First-principles data

Crystal	Space group	Method	Result
HoInS$_{3}$	#155	r2SCAN+rVV10	unit cell volume (hexagonal axes, Z = 6) 702.6 Å³; volume per atom 23.42 Å³
Hf$_{2}$MnN	#63	PET-OMat-S (machine-learned potential)	unit-cell volume 237.9 Å³; number of formula units Z 4
HfGeO4	C2/m	PBEsol	volume of the unit cell 306.8 Å³; number of atoms in the cell 24
Au$_{2}$InNiO$_{6}$	#15	r2SCAN+U	cell volume 474.4 Å³; number of formula units Z 4